| Formula | Space group | Functional | Result |
|---|---|---|---|
| K2Na2SiCN4 | Cm | PBEsol | unit cell volume (Z = 2) 350.0 Å³; volume per atom 17.50 Å³ |
| CrSi | P213 | PBE | conventional cell volume (8 atoms) 97.04 Å³ |
| Li3AgBr3I | Cm | PET-OMat-S (machine-learned potential) | conventional cell volume 458.0 Å³; number of formula units Z 2 |
| In2Ga3P4Sb | R3m | PBE0 | conventional cell volume (hexagonal axes) 722.2 Å³; number of atoms in the cell 30; volume per atom 24.07 Å³ |